DFT results

Zr3NiPt2ZnIn2 [Amm2] was studied in r²SCAN, where its average imaginary part of the interband relative permittivity (800–2500 nm) equals 27.

Within r²SCAN, Pd3PtGe2 [Ibam] is found to have a plasma energy of 2.85 eV, a square root of the mean-square Fermi velocity of 5.13 ×10⁵ m/s, an electrical resistivity times electron MFP of 34.6 ×10⁻¹⁶ Ω m², a plasma frequency along the direction where it is lowest of 2.35 eV, a Drude plasma energy (maximum over directions) of 3.12 eV and a figure of merit ρλ along the optimal transport axis of 28.5 ×10⁻¹⁶ Ω m².

Within r2SCAN+rVV10, Ca3As4 [Fdd2] is found to have a K/G of 1.61, a P-wave velocity V_P of 4.68 km/s, a v_t of 2.73 km/s, a mean sound velocity v_m of 3.03 km/s, a θ_Debye of 310 K and a glass limit of κ_lat of 0.67 W m⁻¹ K⁻¹.

Fr4AgBr3 [Cmmm] was studied in r2SCAN+SOC, where its valence-band spin-splitting energy equals 0.00 meV, its VB spin-splitting coefficient α equals 0.00 eV Å, its SOC-induced conduction-band spin splitting equals 0.00 meV and its spin-splitting coefficient α for conduction electrons equals 0.00 eV Å.